platinum thorium oxide Pt2ThO4 [I4_1/a] | r2SCAN | total magnetic moment per formula unit: 0.00 μB
MgCdSn2P4 [P2221] | r2SCAN | total spin moment per formula unit: 0.00 μB
VMnO3F [Cmcm] | r2SCAN (remark: another spin order may be lower) | magnetic moment per formula unit: 5.00 μB
potassium osmium fluoride KOsF6 [R-3] | r2SCANh (remark: the magnetic order is undecided) | total spin moment: 0.00 μB per formula unit
FeRh2Sn intermetallic [I4/mmm] | PBEsol+SOC (remark: not the ground state) | net moment: 0.00 μB/formula unit
Na5SiP3O12 [R32] | PBEsol | total magnetic moment per formula unit: 0.00 μB
ScRhFeCd intermetallic [F-43m] | LDA (remark: another spin order may be lower) | net moment: 1.66 μB per formula unit
iron aluminum germanide Fe2AlGe [Fm-3m] | r2SCAN | total magnetic moment: 0.34 μB per formula unit
Ni3VO5 [R-3m] | r2SCAN+U | net moment: 0.00 μB/formula unit
PdNi2 intermetallic [P-3m1] | rMS-RPBEl | magnetic moment: 1.82 μB/formula unit
Nd4As3Te [Cmmm] | r2SCAN+rVV10 (remark: 4f moments left out) | magnetic moment: 0.00 μB per formula unit
CeLaTeF4 [R3m] | HSE06 | total spin moment: 1.00 μB/formula unit
Cu3GeSi2O9 [P2_1/m] | r2SCAN+U | magnetic moment: 0.00 μB/formula unit
Zn6Eu3As4P2 [C2/m] | r2SCAN (remark: another spin order may be lower) | total magnetic moment per formula unit: 20.99 μB
TiAuAl [F-43m] | r2SCAN | magnetic moment per formula unit: 0.00 μB
lithium manganese iron oxide Li2MnFeO4 [I-4m2] | PBE (remark: other calculations of this phase find no net moment) | net moment: 8.03 μB per formula unit
BeN3Cl [P2_1/m] | r2SCAN+rVV10 | magnetic moment per formula unit: 0.00 μB
lithium iron bromide LiFeBr4 [I-4] | r2SCAN+U+rVV10 | magnetic moment per formula unit: 0.00 μB
rhombohedral PbCsF3 | r2SCAN | net moment per formula unit: 0.00 μB
MgCr5S8 [F-43m] | r2SCAN-L (remark: another spin order may be lower) | total magnetic moment: 16.00 μB per formula unit
yttrium rhodium zinc silicide YRhZnSi [P2_12_12_1] | r2SCAN | net moment per formula unit: 0.00 μB
indium gallium nitride InGa3N4 [P6_3mc] | r2SCAN | magnetic moment: 0.00 μB per formula unit
CaCu2S2 [I41/amd] | HSE06 | magnetic moment per formula unit: 0.00 μB
AuGaGeO5 [Pmma] | r2SCAN | net moment: 0.00 μB/formula unit
Sr2SbBr [R-3m] | r2SCAN | magnetic moment: 0.00 μB per formula unit
plutonium fluoride PuF4 [Ccc2] | r2SCAN | magnetic moment: 4.0 μB/formula unit
tungsten iron cobalt silicide W4Fe3Co2Si3 [Amm2] | r2SCAN | net magnetic moment: 7.42 μB per formula unit
calcium cobalt antimonide CaCo2Sb2 [P4/nmm] | PBE | magnetic moment: 0.00 μB/formula unit
V2MnBaK2O8 [P-3m1] | AM05+U | net magnetic moment: 5.00 μB/formula unit
sodium manganese iodide Na5MnI8 [Cmmm] | r2SCAN+U+rVV10 | net magnetic moment per formula unit: 4.00 μB
TbCu4Ag intermetallic [F-43m] | r2SCAN (remark: 4f moments left out) | magnetic moment per formula unit: 0.00 μB
LaCeNi2Bi2 intermetallic [P-4m2] | v2-sregTM (remark: another spin order may be lower) | net magnetic moment per formula unit: 0.90 μB